Simulation summary

According to r2SCAN+rVV10, C₂H₆BF₄N₅ (P-1, #2) has an electron mass (at 24° from a) of 1.9 m_e, an electron mass (at 5° from [10−1]) of 13 m_e and an electron mass (at 6° from the normal to the ac plane) of 23 m_e.